Computed values

crystal & symmetry & system & method & theoretical direct band gap [eV] \\
\hline
orthorhombic MgZn2Hg2Te5 & Imm2 & - & HSE06 hybrid DFT & 1.237 \\
monoclinic AsSe2 & C2 & 2D sheet, 1 layer & HSE03 & 2.616 \\